Simulation summary

Formula & Symmetry & measured & Method & Remark & Result \\
\hline
RbGaTe & Cmcm & - & r2SCAN+rVV10 & - & E_above_hull 99 meV atom⁻¹; cohesive energy (E$_{coh}$) 2.84 eV atom⁻¹; DOS(E$_F$) 0.05 per eV per atom; γ$_{bare}$ 0.36 mJ/(mol K²); calculated density 4.59 g/cc; formation enthalpy with spin-orbit coupling -0.717 eV atom⁻¹ \\
Rb$_3$Mn$_2$O$_8$ & R$\bar{3}$m & - & r2SCAN+U & - & E_above_hull 24 meV atom⁻¹; DOS(E$_F$) 0.38 per eV per atom; γ$_{bare}$ 11.6 mJ/(mol K²); calculated density 3.68 g/cc \\
Y2Ru & P-62m & - & DFT-r2SCAN & - & E_above_hull 61 meV atom⁻¹; cohesive energy (E$_{coh}$) 5.11 eV atom⁻¹; DOS(E$_F$) 0.25 per eV per atom; γ$_{bare}$ 1.80 mJ/(mol K²); calculated density 6.47 g/cc \\
TiNi & I4/mmm & TiNi (high-temperature phase, Pm-3m): density = 6.45 g/cm³ (Nitinol, near-equiatomic) & DFT-r2SCAN & - & E_above_hull 47 meV atom⁻¹; cohesive energy (E$_{coh}$) 5.02 eV atom⁻¹; DOS(E$_F$) 1.02 per eV per atom; γ$_{bare}$ 4.80 mJ/(mol K²); calculated density 6.60 g/cc \\
La$_3$SnO$_6$ & Cmc2$_1$ & - & DFT-r2SCAN & - & E_above_hull 118 meV atom⁻¹; cohesive energy (E$_{coh}$) 6.32 eV atom⁻¹; DOS(E$_F$) 0.08 per eV per atom; γ$_{bare}$ 1.8 mJ/(mol K²); calculated density 6.36 g/cc; formation enthalpy with spin-orbit coupling -3.113 eV atom⁻¹ \\
Mg2CoZn & Imm2 & - & DFT-r2SCAN & - & E_above_hull 95 meV atom⁻¹; cohesive energy (E$_{coh}$) 2.38 eV atom⁻¹; DOS(E$_F$) 0.30 per eV per atom; γ$_{bare}$ 2.80 mJ/(mol K²); calculated density 4.48 g/cc \\
MoPd$_{12}$Ga$_3$ & P4/mmm & - & DFT-r2SCAN & - & E_above_hull 38 meV atom⁻¹; cohesive energy (E$_{coh}$) 4.33 eV atom⁻¹; DOS(E$_F$) 0.58 per eV per atom; γ$_{bare}$ 21.8 mJ/(mol K²); calculated density 11.15 g/cc \\
LaFeAl & C2/m & - & DFT-r2SCAN & - & E_above_hull 139 meV atom⁻¹; cohesive energy (E$_{coh}$) 4.23 eV atom⁻¹; DOS(E$_F$) 0.40 per eV per atom; γ$_{bare}$ 2.82 mJ/(mol K²); calculated density 5.62 g/cc \\
V$_3$Cu & Cmmm & - & DFT-r2SCAN & - & E_above_hull 8 meV atom⁻¹; cohesive energy (E$_{coh}$) 4.47 eV atom⁻¹; DOS(E$_F$) 0.86 per eV per atom; γ$_{bare}$ 8.08 mJ/(mol K²); calculated density 7.04 g/cc \\
Ba$_6$RhCuAu$_2$ & R3 & - & DFT-r2SCAN & - & E_above_hull 69 meV atom⁻¹; cohesive energy (E$_{coh}$) 3.20 eV atom⁻¹; DOS(E$_F$) 0.52 per eV per atom; γ$_{bare}$ 12.1 mJ/(mol K²); calculated density 5.51 g/cc; formation enthalpy with spin-orbit coupling -0.349 eV atom⁻¹ \\
La5Sn3O & I4/mcm & - & DFT-r2SCAN & - & E_above_hull 0.0 meV atom⁻¹; cohesive energy (E$_{coh}$) 5.02 eV atom⁻¹; DOS(E$_F$) 0.47 per eV per atom; γ$_{bare}$ 9.90 mJ/(mol K²); calculated density 6.38 g/cc; formation enthalpy with spin-orbit coupling -1.437 eV atom⁻¹ \\
ScPd$_6$Bi & P4/mmm & - & DFT-r2SCAN & - & E_above_hull 0.0 meV atom⁻¹; cohesive energy (E$_{coh}$) 4.43 eV atom⁻¹; DOS(E$_F$) 0.23 per eV per atom; γ$_{bare}$ 4.32 mJ/(mol K²); calculated density 11.28 g/cc; formation enthalpy with spin-orbit coupling -0.537 eV atom⁻¹ \\
Y$_4$CuBi & P2$_1$/m & - & DFT-r2SCAN & - & E_above_hull 63 meV atom⁻¹; cohesive energy (E$_{coh}$) 4.18 eV atom⁻¹; DOS(E$_F$) 0.62 per eV per atom; γ$_{bare}$ 8.70 mJ/(mol K²); calculated density 6.12 g/cc; formation enthalpy with spin-orbit coupling -0.394 eV atom⁻¹ \\
Sc$_4$Rh$_7$Ge$_6$ & Im$\bar{3}$m & density = 8.269 g/cm³ (U4Re7Si6 type, 293 K) & DFT-r2SCAN & - & E_above_hull 0.0 meV atom⁻¹; cohesive energy (E$_{coh}$) 5.54 eV atom⁻¹; DOS(E$_F$) 0.44 per eV per atom; γ$_{bare}$ 17.9 mJ/(mol K²); calculated density 8.28 g/cc \\
Sc4Ru3Al & P4/mmm & - & DFT-r2SCAN & - & E_above_hull 25 meV atom⁻¹; cohesive energy (E$_{coh}$) 5.42 eV atom⁻¹; DOS(E$_F$) 0.60 per eV per atom; γ$_{bare}$ 11.28 mJ/(mol K²); calculated density 6.22 g/cc \\
Sr$_3$Cu$_4$Si$_4$ & Immm & - & DFT-r2SCAN & - & E_above_hull 42 meV atom⁻¹; cohesive energy (E$_{coh}$) 3.98 eV atom⁻¹; DOS(E$_F$) 0.43 per eV per atom; γ$_{bare}$ 11.0 mJ/(mol K²); calculated density 4.77 g/cc \\
CaY3 & P-6m2 & - & DFT-r2SCAN & - & E_above_hull 39 meV atom⁻¹; cohesive energy (E$_{coh}$) 3.57 eV atom⁻¹; DOS(E$_F$) 0.72 per eV per atom; γ$_{bare}$ 6.80 mJ/(mol K²); calculated density 3.61 g/cc \\
Cr3Nb6O11 & P-3m1 & - & r2SCAN+U & - & E_above_hull 90 meV atom⁻¹; DOS(E$_F$) 0.22 per eV per atom; γ$_{bare}$ 10.4 mJ/(mol K²); calculated density 6.13 g/cc \\
La$_4$Ni$_2$GaGe$_4$ & C2/m & - & DFT-r2SCAN & - & E_above_hull 64 meV atom⁻¹; cohesive energy (E$_{coh}$) 4.73 eV atom⁻¹; DOS(E$_F$) 0.50 per eV per atom; γ$_{bare}$ 12.9 mJ/(mol K²); calculated density 7.02 g/cc \\
SrMg9Pd2 & I41/amd & - & DFT-r2SCAN & - & E_above_hull 25 meV atom⁻¹; cohesive energy (E$_{coh}$) 2.40 eV atom⁻¹; DOS(E$_F$) 0.57 per eV per atom; γ$_{bare}$ 16.1 mJ/(mol K²); calculated density 3.22 g/cc \\
Sc2MgZn3 & P-3m1 & - & DFT-r2SCAN & - & E_above_hull 8 meV atom⁻¹; cohesive energy (E$_{coh}$) 2.71 eV atom⁻¹; DOS(E$_F$) 0.57 per eV per atom; γ$_{bare}$ 7.98 mJ/(mol K²); calculated density 4.80 g/cc \\
Mg$_{17}$Al$_{11}$Ge & Cm & - & DFT-r2SCAN & - & E_above_hull 33 meV atom⁻¹; cohesive energy (E$_{coh}$) 2.52 eV atom⁻¹; DOS(E$_F$) 0.31 per eV per atom; γ$_{bare}$ 21.2 mJ/(mol K²); calculated density 2.28 g/cc \\
DyPt2Si & No. 62 & - & DFT-r2SCAN & 4f levels left out & E_above_hull 0.0 meV atom⁻¹; DOS(E$_F$) 0.36 per eV per atom; γ$_{bare}$ 3.40 mJ/(mol K²); calculated density 13.89 g/cc; formation enthalpy with spin-orbit coupling -1.233 eV atom⁻¹ \\
La$_2$Pd$_3$Sn$_5$ & Ibam & - & DFT-r2SCAN & - & E_above_hull 0.0 meV atom⁻¹; cohesive energy (E$_{coh}$) 4.44 eV atom⁻¹; DOS(E$_F$) 0.33 per eV per atom; γ$_{bare}$ 7.8 mJ/(mol K²); calculated density 8.38 g/cc; formation enthalpy with spin-orbit coupling -0.792 eV atom⁻¹ \\
Na$_3$GaCr$_3$O$_8$ & R$\bar{3}$m & - & r2SCAN+U & - & E_above_hull 55 meV atom⁻¹; DOS(E$_F$) 0.33 per eV per atom; γ$_{bare}$ 11.6 mJ/(mol K²); calculated density 4.36 g/cc \\
Ni$_3$Pt$_2$ & I4/mmm & - & DFT-r2SCAN & - & E_above_hull 92 meV atom⁻¹; cohesive energy (E$_{coh}$) 5.09 eV atom⁻¹; DOS(E$_F$) 1.07 per eV per atom; γ$_{bare}$ 12.55 mJ/(mol K²); calculated density 14.92 g/cc; formation enthalpy with spin-orbit coupling -0.019 eV atom⁻¹ \\
Sc$_3$Hf$_2$N$_4$ & C2/m & - & DFT-r2SCAN & - & E_above_hull 76 meV atom⁻¹; cohesive energy (E$_{coh}$) 6.75 eV atom⁻¹; DOS(E$_F$) 0.31 per eV per atom; γ$_{bare}$ 6.57 mJ/(mol K²); calculated density 7.89 g/cc; formation enthalpy with spin-orbit coupling -1.869 eV atom⁻¹ \\
Pd$_7$BiTe$_2$ & I4/mmm & - & DFT-r2SCAN & - & E_above_hull 55 meV atom⁻¹; cohesive energy (E$_{coh}$) 3.80 eV atom⁻¹; DOS(E$_F$) 0.43 per eV per atom; γ$_{bare}$ 10.1 mJ/(mol K²); calculated density 10.6 g/cc; formation enthalpy with spin-orbit coupling -0.216 eV atom⁻¹ \\
Ba$_2$Rh$_4$InSn$_3$ & P$\bar{4}$m2 & - & DFT-r2SCAN & - & E_above_hull 12 meV atom⁻¹; cohesive energy (E$_{coh}$) 4.43 eV atom⁻¹; DOS(E$_F$) 0.55 per eV per atom; γ$_{bare}$ 13.0 mJ/(mol K²); calculated density 8.25 g/cc; formation enthalpy with spin-orbit coupling -0.624 eV atom⁻¹ \\
CoPt$_4$Cu & P4/mmm & - & DFT-r2SCAN & - & E_above_hull 23 meV atom⁻¹; cohesive energy (E$_{coh}$) 5.35 eV atom⁻¹; DOS(E$_F$) 0.75 per eV per atom; γ$_{bare}$ 10.56 mJ/(mol K²); calculated density 17.82 g/cc; formation enthalpy with spin-orbit coupling -0.119 eV atom⁻¹ \\
Pd$_3$Sn$_2$S$_2$ & I2$_1$3 & - & DFT-r2SCAN & - & E_above_hull 86 meV atom⁻¹; cohesive energy (E$_{coh}$) 3.97 eV atom⁻¹; DOS(E$_F$) 0.35 per eV per atom; γ$_{bare}$ 5.74 mJ/(mol K²); calculated density 7.41 g/cc; formation enthalpy with spin-orbit coupling -0.433 eV atom⁻¹ \\
Sr3Ir3Ga8 & Immm & - & DFT-r2SCAN & - & E_above_hull 118 meV atom⁻¹; cohesive energy (E$_{coh}$) 4.04 eV atom⁻¹; DOS(E$_F$) 0.45 per eV per atom; γ$_{bare}$ 14.8 mJ/(mol K²); calculated density 8.39 g/cc; formation enthalpy with spin-orbit coupling -0.496 eV atom⁻¹ \\